crystal, space group, system, theory, remark, result
gallium(III) arsenide, -, "Mo_i diffusion, zinc-blende, q = +2, unpaired electrons: 2", RPA+ on HSE06's orbitals, "If the spin changes on the way, to 4 unpaired electrons, the barrier in r2SCAN could be as low as 1.17 eV; If the spin changes on the way, to 4 unpaired electrons, the barrier in HSE06 could be as low as 1.20 eV", migration barrier (in all three dimensions) 1.69 eV
lithium metatantalate, R3c, "Co_i diffusion, rhombohedral, q = +3", r2SCAN meta-GGA, "At the highest saddle the closed shell isn't the lowest electronic state; If the spin changes on the way, to 2 unpaired electrons, the barrier in r2SCAN could be as low as 1.93 eV; If the spin changes on the way, to 2 unpaired electrons, the barrier in HSE06 could be as low as 1.76 eV; If the spin changes on the way, to 4 unpaired electrons, the barrier in r2SCAN in the smaller cell could be as low as 2.35 eV", migration barrier (in all three dimensions) 3.04 eV
titania, -, "La–vacancy pair moving on the Ti sublattice, rutile, q = -5", r2SCAN meta-GGA, "The guest and the vacancy have formal charges of one sign, so they may repel, and be kept together only by the definition; this method missed its lab check", migration barrier (in all three dimensions) 2.07 eV
aluminium oxide, -, "Cl–vacancy pair moving on the O sublattice, corundum, q = +3", CCSD(T) embedded in RPA+, this method missed its lab check, migration barrier (in all three dimensions) 2.31 eV
c-boron nitride, -, "V_N migration, ion charge: -3, path: the easiest", r²SCAN on a learned potential's paths, -, migration barrier 5.31 eV
yttrium(III) oxide, Ia-3, "Ti_i diffusion, bixbyite, q = +4", HSE06 hybrid DFT, "r2SCAN's barrier changed by -0.51 eV from the smaller supercell to the larger, so it may not be converged in the cell's size", migration barrier (in all three dimensions) 1.84 eV
silicon dioxide, -, "Zn_i diffusion, α-quartz, q = 0", CCSD(T) embedded in RPA+, this method missed its lab check, migration barrier (along [0 0 1]) 0.07 eV
zinc telluride, -, "N_i diffusion, zinc-blende, q = -1", CCSD(T) embedded in RPA+, "The final single points moved r2SCAN's barrier by +0.13 eV, so it depends on the k-points, or on which electronic state a run finds; this method missed its lab check", migration barrier (in all three dimensions) 0.86 eV
stannous oxide, P4/nmm, "Ru_i diffusion, tetragonal, q = +1, unpaired electrons: 1", HSE06 hybrid DFT, "The search reached its limit of time before it had tried every likely hop, so a lower path is likelier than usual", migration barrier (within the (0 0 1) plane) 0.91 eV
zinc(II) selenide, -, "Be_i diffusion, zinc-blende, q = +2", HSE06 hybrid DFT, this method missed its lab check, migration barrier (in all three dimensions) 1.09 eV
ordered Si0.5Ge0.5, -, "C_i diffusion, ordered zinc-blende, q = 0", r2SCAN meta-GGA, -, migration barrier (in all three dimensions) 0.87 eV
gallium(III) nitride, -, "Li_i diffusion, wurtzite, q = +1", RPA+ on HSE06's orbitals, this method missed its lab check, migration barrier (along [0 0 1]) 1.20 eV
ZrO2, -, "N migration by the interstitial mechanism, tetragonal, charge +3", RPA+ on HSE06's orbitals, "The lowest form's or the saddle's largest moves, in the smaller cell and then in HSE06, add up to over 0.8 Å, so HSE06's value is less sure; In earlier runs, with structures that HSE06 relaxed itself, its barrier was 1.01 eV, so r2SCAN's may not suit this or the later methods; this method missed its lab check", migration barrier (in all three dimensions) 0.96 eV
aluminium nitride, -, "Cr_i diffusion, wurtzite, q = +3, unpaired electrons: 3", r2SCAN meta-GGA, this method missed its lab check, migration barrier (within the (0 0 1) plane) 2.41 eV
hafnium orthosilicate, -, "Na_i diffusion, zircon-type, q = +1", r2SCAN meta-GGA, this method missed its lab check, migration barrier (along [0 0 1]) 0.17 eV
hafnium dioxide, -, "Ta–vacancy pair moving on the Hf sublattice, polar orthorhombic, q = -3", RPA+ on HSE06's orbitals, this method missed its lab check, migration barrier (along [0 0 1]) 2.91 eV
ordered Hg0.5Cd0.5Te, P-4m2, "Te_i diffusion, path: the easiest", r²SCAN+rVV10 on a learned potential's paths, -, migration barrier 0.00 eV
germanium oxide, P3121, "La_i diffusion, α-quartz, q = +3", r2SCAN meta-GGA, -, migration barrier (along [0 0 1]) 0.46 eV; upper bound on the migration barrier (in all three dimensions) 1.77 eV